tetragonal Pb2GaIn9 (P4/mmm, No. 123) by PET-OMat-S (machine-learned potential) (remark: doubtful: it relaxed to a cell whose proportions differ from the given one's by over 8%) -> unit-cell volume 332.0 Å³, number of formula units Z 1, volume per atom 27.67 Å³